Computed values

At the r²SCAN+rVV10 with HSE06 band edges level, a selenium vacancy defect in ordered CdTe0.25Se0.75 (space group Pmm2, no. 25) (Wyckoff site 2g, x = 0, y = 0.26, z = 0.78) (remark: further charges may be stable) shows a zero phonon line (electron capture at charge +1) of 0.91 eV, a mean phonon energy (electron capture at charge +1) of 11 meV and a classical barrier to nonradiative capture (electron capture at charge +1) of 0.01 eV.
At the r²SCAN with HSE06 band edges level, a boron vacancy defect in barium zirconium borate (BaZr(BO3)2) (space group R-3, no. 148) shows a zero phonon line (electron capture at charge -1) of 3.30 eV.
According to r²SCAN with HSE06 band edges, chlorine at the oxygen position in La3Mo4O16F (space group P-1, no. 2) (Wyck. 2i, x/a = 0.45, y/b = 0.83, z/c = 0.0) (remark: further charges may be stable) has a zero phonon line (hole capture at charge 0) of 3.83 eV, a relaxation energy (hole capture at charge 0) of 1.24 eV, a mean phonon energy (hole capture at charge 0) of 68 meV, a classical barrier to nonradiative capture (hole capture at charge 0) of 1.36 eV, an emission peak if radiative (hole capture at charge 0) of 2.59 eV and an emission width at 300 K (hole capture at charge 0) of 0.73 eV.
According to r²SCAN with HSE06 band edges, carbon at the silicon position in alpha-quartz silicon dioxide has a zero phonon line (electron capture at charge +1) of 5.76 eV, a relaxation energy (electron capture at charge +1) of 2.75 eV, a mean phonon energy (electron capture at charge +1) of 60 meV, a lower bound on the Huang Rhys factor (electron capture at charge +1) of 45.9, a classical barrier to nonradiative capture (electron capture at charge +1) of 0.82 eV and an emission peak if radiative (electron capture at charge +1) of 3.01 eV.
At the r²SCAN with HSE06 band edges level, nitrogen at the oxygen position in Ba2SrTeO6 (space group R-3, no. 148) (remark: further charges may be stable) shows a zero phonon line (electron capture at charge 0) of 2.83 eV, a relaxation energy (electron capture at charge 0) of 1.18 eV, a mean phonon energy (electron capture at charge 0) of 49 meV, a lower bound on the Huang Rhys factor (electron capture at charge 0) of 24.0 and an emission peak if radiative (electron capture at charge 0) of 1.65 eV.
According to r²SCAN+rVV10 with HSE06 band edges, cobalt at the tin position in CuAlSnSe4 (space group I-4, no. 82) has a zero phonon line (electron capture at charge 0) of 1.06 eV, a relaxation energy (electron capture at charge 0) of 0.06 eV, an emission peak if radiative (electron capture at charge 0) of 1.00 eV and an emission width at 300 K (electron capture at charge 0) of 0.13 eV.
According to r²SCAN with HSE06 band edges, a fluorine vacancy defect in barium hexafluorostannate (BaSnF6) (space group R-3, no. 148) has a zero phonon line (hole capture at charge 0) of 5.30 eV, a relaxation energy (hole capture at charge 0) of 2.28 eV, a mean phonon energy (hole capture at charge 0) of 40 meV, a lower bound on the Huang Rhys factor (hole capture at charge 0) of 56.9, a classical barrier to nonradiative capture (hole capture at charge 0) of 1.00 eV and an emission peak if radiative (hole capture at charge 0) of 3.02 eV.
According to r²SCAN with HSE06 band edges, aluminum in an interstitial position in ceria (cerium(IV) oxide) (space group Fm-3m, no. 225) (remark: further charges may be stable) has a zero phonon line (hole capture at charge +2) of 2.88 eV, a relaxation energy (hole capture at charge +2) of 0.61 eV, a mean phonon energy (hole capture at charge +2) of 64 meV, a lower bound on the Huang Rhys factor (hole capture at charge +2) of 9.6, a classical barrier to nonradiative capture (hole capture at charge +2) of 2.10 eV and an emission peak if radiative (hole capture at charge +2) of 2.27 eV.
According to r²SCAN+rVV10 with HSE06 band edges, oxygen at the fluorine position in tritin octafluoride (Sn3F8) (space group P21/c, no. 14) (4e site (0.31, 0.04, 0.14)) has a zero phonon line (electron capture at charge 0) of 2.58 eV, a relaxation energy (electron capture at charge 0) of 1.34 eV, a mean phonon energy (electron capture at charge 0) of 48 meV, a lower bound on the Huang Rhys factor (electron capture at charge 0) of 28.2, a classical barrier to nonradiative capture (electron capture at charge 0) of 0.29 eV and an emission peak if radiative (electron capture at charge 0) of 1.24 eV.
According to r²SCAN+rVV10 with HSE06 band edges, lithium at the zinc position in Zn3In2Se6 (space group R3, no. 146) (remark: further charges may be stable) has a zero phonon line (electron capture at charge 0) of 1.23 eV, a relaxation energy (electron capture at charge 0) of 0.41 eV, a mean phonon energy (electron capture at charge 0) of 23 meV, a lower bound on the Huang Rhys factor (electron capture at charge 0) of 17.9, a classical barrier to nonradiative capture (electron capture at charge 0) of 0.41 eV and an emission peak if radiative (electron capture at charge 0) of 0.82 eV.
According to r²SCAN with HSE06 band edges, a germanium interstitial in Ca4GeN4 (space group P21/c, no. 14) (remark: further charges may be stable) has a zero phonon line (hole capture at charge 0) of 1.36 eV, a relaxation energy (hole capture at charge 0) of 0.57 eV, a mean phonon energy (hole capture at charge 0) of 43 meV, a classical barrier to nonradiative capture (hole capture at charge 0) of 0.28 eV, an emission peak if radiative (hole capture at charge 0) of 0.79 eV and an emission width at 300 K (hole capture at charge 0) of 0.45 eV.
According to r²SCAN with HSE06 band edges, chlorine at the oxygen position in paratellurite (tellurium dioxide) has a zero phonon line (hole capture at charge -1) of 2.82 eV, a mean phonon energy (hole capture at charge -1) of 46 meV and an emission width at 300 K (hole capture at charge -1) of 0.54 eV.
At the r²SCAN with HSE06 band edges level, thulium at the antimony position in CsSb(PO4)2 (space group P-3, no. 147) (remark: further charges may be stable) shows a zero phonon line (electron capture at charge -1) of 2.65 eV, a relaxation energy (electron capture at charge -1) of 1.46 eV, a mean phonon energy (electron capture at charge -1) of 73 meV, a classical barrier to nonradiative capture (electron capture at charge -1) of 0.24 eV, an emission peak if radiative (electron capture at charge -1) of 1.18 eV and an emission width at 300 K (electron capture at charge -1) of 0.82 eV.
According to r²SCAN with HSE06 band edges, phosphorus at the nitrogen position in w-boron nitride (space group P63mc, no. 186) has a zero phonon line (electron capture at charge +1) of 5.89 eV, a relaxation energy (electron capture at charge +1) of 0.36 eV, a mean phonon energy (electron capture at charge +1) of 135 meV, a lower bound on the Huang Rhys factor (electron capture at charge +1) of 2.7, a classical barrier to nonradiative capture (electron capture at charge +1) of 21.33 eV and an emission peak if radiative (electron capture at charge +1) of 5.53 eV.
At the r²SCAN with HSE06 band edges level, nitrogen at the oxygen position in ordered In0.5Ga1.5O3 (space group P-1, no. 2) (Wyck. 2i, x/a = 0.46, y/b = 0.35, z/c = 0.93) shows a zero phonon line (electron capture at charge 0) of 1.89 eV, a relaxation energy (electron capture at charge 0) of 0.97 eV, a mean phonon energy (electron capture at charge 0) of 57 meV, a lower bound on the Huang Rhys factor (electron capture at charge 0) of 16.9, a classical barrier to nonradiative capture (electron capture at charge 0) of 0.22 eV and an emission peak if radiative (electron capture at charge 0) of 0.92 eV.
According to r²SCAN+rVV10 with HSE06 band edges, interstitial Li in V2O5 (space group Pnma) (remark: further charges may be stable) has a zero phonon line (hole capture at charge 0) of 3.07 eV, a relaxation energy (hole capture at charge 0) of 0.38 eV, a mean phonon energy (hole capture at charge 0) of 77 meV, a lower bound on the Huang Rhys factor (hole capture at charge 0) of 5.0, a classical barrier to nonradiative capture (hole capture at charge 0) of 4.72 eV and an emission peak if radiative (hole capture at charge 0) of 2.69 eV.
According to r²SCAN with HSE06 band edges, C on N's site in Ca4TiN4 (space group P-1) (site 2i at 0.12 0.17 0.57) has a zero phonon line (hole capture at charge -1) of 1.36 eV, a relaxation energy (hole capture at charge -1) of 0.45 eV, a mean phonon energy (hole capture at charge -1) of 59 meV, a lower bound on the Huang Rhys factor (hole capture at charge -1) of 7.6, a classical barrier to nonradiative capture (hole capture at charge -1) of 0.46 eV and an emission peak if radiative (hole capture at charge -1) of 0.91 eV.
At the r²SCAN with HSE06 band edges level, interstitial As in hexagonal La2O3 (space group P-3m1) (remark: further charges may be stable) shows a zero phonon line (hole capture at charge -3) of 3.20 eV and an emission width at 300 K (hole capture at charge -3) of 0.61 eV.
According to r²SCAN with HSE06 band edges, fluorine at the sulfur position in RbPt2S3 (space group R-3m, no. 166) has a zero phonon line (electron capture at charge +1) of 1.12 eV, a relaxation energy (electron capture at charge +1) of 0.46 eV, a mean phonon energy (electron capture at charge +1) of 25 meV, a lower bound on the Huang Rhys factor (electron capture at charge +1) of 18.2, a classical barrier to nonradiative capture (electron capture at charge +1) of 0.24 eV and an emission peak if radiative (electron capture at charge +1) of 0.66 eV.
At the r²SCAN with HSE06 band edges level, O vacancy in MgTi2O2(PO4)2 (space group P21/c) (site 4e at 0.23 0.16 1.0) (remark: further charges may be stable) shows a zero phonon line (hole capture at charge +1) of 3.59 eV, a mean phonon energy (hole capture at charge +1) of 90 meV and an emission peak if radiative (hole capture at charge +1) of 2.65 eV.
According to HSE06, Mn on Ta's site in B-Ta2O5 (space group C2/c) has a zero phonon line (electron capture at charge -1) of 2.38 eV, a relaxation energy (electron capture at charge -1) of 1.26 eV, a mean phonon energy (electron capture at charge -1) of 89 meV, a lower bound on the Huang Rhys factor (electron capture at charge -1) of 14.1, a classical barrier to nonradiative capture (electron capture at charge -1) of 0.25 eV and an emission peak if radiative (electron capture at charge -1) of 1.13 eV.
At the r²SCAN+rVV10 with HSE06 band edges level, Te on Zn's site in Cd3ZnTe4 (space group P-43m) shows a zero phonon line (electron capture at charge +1) of 1.28 eV, a relaxation energy (electron capture at charge +1) of 0.41 eV, a mean phonon energy (electron capture at charge +1) of 14 meV, a classical barrier to nonradiative capture (electron capture at charge +1) of 0.47 eV, an emission peak if radiative (electron capture at charge +1) of 0.87 eV and an emission width at 300 K (electron capture at charge +1) of 0.35 eV.
At the r²SCAN+rVV10 with HSE06 band edges level, oxygen at the phosphorus position in germanium diphosphide (GeP2) (space group Pbam, no. 55) (Wyck. 4h, x/a = 0.05, y/b = 0.9, z/c = 0.5) (remark: further charges may be stable) shows a zero phonon line (hole capture at charge -1) of 0.88 eV, a relaxation energy (hole capture at charge -1) of 0.22 eV, a mean phonon energy (hole capture at charge -1) of 29 meV, a lower bound on the Huang Rhys factor (hole capture at charge -1) of 7.7, a classical barrier to nonradiative capture (hole capture at charge -1) of 0.48 eV and an emission peak if radiative (hole capture at charge -1) of 0.65 eV.
At the r²SCAN+rVV10 with HSE06 band edges level, sulfur on the antimony site in antimony thiophosphate (SbPS4) (space group P-1, no. 2) (Wyck. 2i, x/a = 0.14, y/b = 0.98, z/c = 0.34) shows a zero phonon line (electron capture at charge 0) of 1.92 eV, a relaxation energy (electron capture at charge 0) of 0.72 eV, a mean phonon energy (electron capture at charge 0) of 34 meV, a lower bound on the Huang Rhys factor (electron capture at charge 0) of 21.1, a classical barrier to nonradiative capture (electron capture at charge 0) of 0.50 eV and an emission peak if radiative (electron capture at charge 0) of 1.20 eV.
According to r²SCAN with HSE06 band edges, lead at the bismuth position in dibismuth trimolybdenum dodecaoxide (Bi2Mo3O12) (space group P21/c, no. 14) (4e site (0.09, 0.13, 0.42)) (remark: further charges may be stable) has a zero phonon line (electron capture at charge 0) of 2.83 eV, a relaxation energy (electron capture at charge 0) of 0.55 eV, a mean phonon energy (electron capture at charge 0) of 70 meV, a lower bound on the Huang Rhys factor (electron capture at charge 0) of 8.0, a classical barrier to nonradiative capture (electron capture at charge 0) of 2.33 eV and an emission peak if radiative (electron capture at charge 0) of 2.27 eV.
According to r²SCAN with HSE06 band edges, a magnesium vacancy defect in ilmenite magnesium metastannate has a zero phonon line (electron capture at charge -1) of 2.38 eV, a relaxation energy (electron capture at charge -1) of 1.11 eV, a mean phonon energy (electron capture at charge -1) of 59 meV, a lower bound on the Huang Rhys factor (electron capture at charge -1) of 18.9, a classical barrier to nonradiative capture (electron capture at charge -1) of 0.36 eV and an emission peak if radiative (electron capture at charge -1) of 1.26 eV.
At the r²SCAN with HSE06 band edges level, lithium at the magnesium position in magnesium orthosilicate (Mg2SiO4) (space group Cmc21, no. 36) (at (0, 0.36, 0.17), Wyckoff 4a) (remark: further charges may be stable) shows a zero phonon line (electron capture at charge 0) of 5.24 eV, a relaxation energy (electron capture at charge 0) of 1.59 eV, a mean phonon energy (electron capture at charge 0) of 75 meV, a lower bound on the Huang Rhys factor (electron capture at charge 0) of 21.3, a classical barrier to nonradiative capture (electron capture at charge 0) of 2.11 eV and an emission peak if radiative (electron capture at charge 0) of 3.66 eV.
At the r²SCAN+rVV10 with HSE06 band edges level, Al on Hf's site in Ba2HfSe2S2 (space group I4/mmm) (remark: further charges may be stable) shows a zero phonon line (electron capture at charge 0) of 0.99 eV, a relaxation energy (electron capture at charge 0) of 0.56 eV, a mean phonon energy (electron capture at charge 0) of 23 meV, a lower bound on the Huang Rhys factor (electron capture at charge 0) of 24.4, a classical barrier to nonradiative capture (electron capture at charge 0) of 0.08 eV and an emission peak if radiative (electron capture at charge 0) of 0.43 eV.
At the r²SCAN+rVV10 with HSE06 band edges level, Te vacancy in wurtzite ZnTe (space group P63mc) (remark: further charges may be stable) shows a zero phonon line (hole capture at charge +1) of 1.20 eV, a relaxation energy (hole capture at charge +1) of 0.86 eV, a mean phonon energy (hole capture at charge +1) of 11 meV, a lower bound on the Huang Rhys factor (hole capture at charge +1) of 74.5 and a classical barrier to nonradiative capture (hole capture at charge +1) of 0.04 eV.
At the r²SCAN with HSE06 band edges level, vanadium at the aluminum position in Al7BN8 (space group Cm, no. 8) (4b position, fractional coordinates 0.34, 0.24, 0.17) shows a zero phonon line (hole capture at charge 0) of 2.61 eV, a relaxation energy (hole capture at charge 0) of 0.80 eV, a mean phonon energy (hole capture at charge 0) of 84 meV, a lower bound on the Huang Rhys factor (hole capture at charge 0) of 9.5 and an emission peak if radiative (hole capture at charge 0) of 1.80 eV.
At the r²SCAN+rVV10 with HSE06 band edges level, iron at the zinc position in ZnSiSb2 (space group I-42d, no. 122) shows a zero phonon line (electron capture at charge 0) of 0.71 eV, a relaxation energy (electron capture at charge 0) of 0.09 eV, an emission peak if radiative (electron capture at charge 0) of 0.62 eV and an emission width at 300 K (electron capture at charge 0) of 0.16 eV.
According to r²SCAN with HSE06 band edges, an oxygen interstitial in tricalcium aluminate (Ca3Al2O6) (space group I4/mmm, no. 139) (remark: further charges may be stable) has a zero phonon line (electron capture at charge -1) of 3.31 eV, a relaxation energy (electron capture at charge -1) of 1.19 eV, a mean phonon energy (electron capture at charge -1) of 71 meV, a lower bound on the Huang Rhys factor (electron capture at charge -1) of 16.7, a classical barrier to nonradiative capture (electron capture at charge -1) of 0.94 eV and an emission peak if radiative (electron capture at charge -1) of 2.12 eV.